Simulation summary

When a hexagonal Nb₂PtGa₃(101̄0) slab [P6₃/mmc] (8.9 Å slab) is calculated with PBEsol, the DOS near E_F (about ±0.2 eV) is 0.747 states/eV per atom.
When monoclinic Mg₃Ga₈ [C2/m] is calculated with r2SCAN, the energy width ΔE of the hyperbolic window is 0.00 eV and the mean imaginary part of the interband dielectric function from 800 to 2500 nm is 80.
We ran r2SCAN on monoclinic CuZr₂O₅ [C2] and found that its calculated density is 5.92 g/cc, its ΔE vs. competing phases is 74 meV per atom and its cohesive energy of the solid is 6.61 eV atom⁻¹.
We ran r2SCAN on AgCuSbS4 [Imma] and found that its Bader partial charge averaged over Ag sites is 0.47 e, its Bader partial charge averaged over Cu sites is 0.75 e, its Bader partial charge averaged over Sb sites is 1.65 e and its Bader partial charge averaged over S sites is -0.72 e.
We ran HSE06 + SOC on n-type carriers in monoclinic C₁₈H₁₂N₆O₄Zn [C2] (remark: The electrons are so heavy that they may hop rather than move in bands, which the calculation assumes) and found that its thermoelectric power (TEP) at 900 K with doping of 1e+18 per cubic centimetre is -763 μV K⁻¹, its thermoelectric power (TEP) at 900 K with doping of 1e+19 per cubic centimetre is -564 μV K⁻¹, its thermoelectric power (TEP) at 900 K with doping of 1e+20 per cubic centimetre is -366 μV K⁻¹ and its thermoelectric power (TEP) at 900 K with doping of 1e+21 per cubic centimetre is -163 μV K⁻¹.
We ran HSE06 on monoclinic HfNb₂Si₃Ge₃ [C2] and found that its volume is 16 Å³ per atom.
When Cs2LiAlCl6 [Fm-3m] is calculated with r2SCAN (remark: doubtful), the hole effective mass (harmonic mean over directions) is 1.499 m_e.
We ran r²SCAN+rVV10 on monoclinic NaTlNpS₃ [P2₁/m] and found that its valence-band separation E_v1 − E_v2 within the VBM spin channel is 0.00 eV.